{"compound": "Ca2Rh5GaGe2", "space_group": "P4/mbm", "method": "r2SCAN", "energy above the convex hull [meV atom⁻¹]": 49, "cohesive energy (E_coh) [eV/atom]": 4.88, "DOS at the Fermi level [per eV per atom]": 0.34, "γ_bare [mJ/(mol K²)]": 8.0, "crystallographic density Dx [g cm⁻³]": 8.22}
{"compound": "BaPdIn3", "space_group": "I4mm", "method": "r2SCAN", "energy above the convex hull [meV atom⁻¹]": 8, "cohesive energy (E_coh) [eV/atom]": 3.29, "DOS at the Fermi level [per eV per atom]": 0.49, "γ_bare [mJ/(mol K²)]": 5.75, "crystallographic density Dx [g cm⁻³]": 7.19}
{"compound": "Ta10Ge6C", "space_group": "P-31m", "method": "r2SCAN", "energy above the convex hull [meV atom⁻¹]": 0.0, "cohesive energy (E_coh) [eV/atom]": 6.96, "DOS at the Fermi level [per eV per atom]": 0.48, "γ_bare [mJ/(mol K²)]": 19.4, "crystallographic density Dx [g cm⁻³]": 14.07, "ΔHf (incl. SOC) [eV/atom]": -0.464}
{"compound": "YbAgSb", "space_group": "Pnma", "method": "r2SCAN", "energy above the convex hull [meV atom⁻¹]": 0.0, "cohesive energy (E_coh) [eV/atom]": 3.25, "DOS at the Fermi level [per eV per atom]": 0.31, "γ_bare [mJ/(mol K²)]": 2.19, "crystallographic density Dx [g cm⁻³]": 9.17, "ΔHf (incl. SOC) [eV/atom]": -0.757}
{"compound": "ZrNbAl4", "space_group": "F-43m", "method": "PBEsol+DMFT", "electronic specific heat coefficient [mJ/(mol K²)]": 5.178}
{"compound": "PdNi4S8", "space_group": "F-43m", "method": "PBEsol+DMFT", "electronic specific heat coefficient [mJ/(mol K²)]": 12.73}
{"compound": "BaMnPF", "space_group": "P4/nmm", "method": "r2SCAN", "vibrational entropy at 50 K [J/(mol K)]": 12.0, "vibrational entropy at 100 K [J/(mol K)]": 39.6, "vibrational entropy at 200 K [J/(mol K)]": 89.6, "vibrational entropy at 298 K [J/(mol K)]": 125.2, "vibrational entropy at 600 K [J/(mol K)]": 192.0, "vibrational entropy at 1000 K [J/(mol K)]": 242.4}
{"compound": "ScRuGa", "space_group": "Imma", "method": "PBEsol+DMFT", "electronic specific heat coefficient [mJ/(mol K²)]": 5.217}